formula	space group	theory	interband imaginary permittivity ε″ at 0.5 eV	interband imaginary permittivity ε″ at 0.75 eV	interband imaginary permittivity ε″ at 1 eV	interband imaginary permittivity ε″ at 1.25 eV	interband imaginary permittivity ε″ at 1.5 eV	interband imaginary permittivity ε″ at 2 eV
MgPd2Ga	Cmcm	r2SCAN	60	20	8.7	4.8	3.3	4.1